- CsAgOsCl6 (C2): r²SCAN+rVV10 energy separation to the next valence band of the same spin 0.02 eV
- ZnMnTe2 (R3m, no. 160): r²SCAN+rVV10 energy separation to the next valence band of the same spin 0.16 eV
- theophrastite (nickel(II) hydroxide): r²SCAN+U+rVV10 energy separation to the next valence band of the same spin 0.00 eV
- orthorhombic thulium orthoferrite: r²SCAN+U energy separation to the next valence band of the same spin 0.00 eV
- Tb2Cu(SO4)2(OH)4 (P21/c, no. 14): r²SCAN energy separation to the next valence band of the same spin 0.53 eV
- KTl2PuF6 (C2/m, no. 12): r²SCAN energy separation to the next valence band of the same spin 0.21 eV
- CsAgMoBr6 (C2): r²SCAN+U+rVV10 energy separation to the next valence band of the same spin 0.00 eV
- FeH2C8O8F12 (P-1, no. 2): r²SCAN+U+rVV10 energy separation to the next valence band of the same spin 0.04 eV, separation of the valence-band edges of the two spin channels 1.39 eV